With DFT (r2SCAN), we obtain for the (111) surface of LiMgMnIn12Al2As16 (Fmm2) (remark: on the MgIn2AlAs4 side of (111), with the saddle 0.55 eV below the gas) a barrier to splitting gaseous H2O in r2SCAN of 0.00 eV.